DFT results

Ag6SbAsO8 (space group P23) by vdW-DF3-opt1 => conventional cell volume 236.1 Å³, number of formula units Z 1
bismuth oxysulfide (space group Pnnm) by LDA (remark: doubtful) => unit cell volume 172.5 Å³, number of formula units Z 2, volume per atom 17.25 Å³
CoZnSb (space group F-43m) by MS1 => unit cell volume 196.6 Å³, number of atoms in the cell 12
MgCu$_2$CoO$_4$ (space group Pm) by PBEsol => unit cell volume (8 atoms) 90.06 Å³
Sr$_2$Ag$_3$GaSn$_4$ (space group P$\bar{4}$m2) by PET-OMat-S (machine-learned potential) => conventional cell volume (10 atoms) 261.6 Å³
Hg$_4$SiS$_6$ (space group Cc) by HSE06 => unit cell volume (Z = 4) 1059 Å³
Cu$_2$GaBiO$_6$ (space group R3) by HSE06 => volume of the unit cell (hexagonal axes, Z = 3) 322.7 Å³, volume per atom 10.76 Å³
Ru$_2$Co$_2$Ni (space group P2/m) by MACE-MPA-0 (machine-learned potential) => unit cell volume 124.2 Å³, number of formula units Z 2, volume per atom 12.42 Å³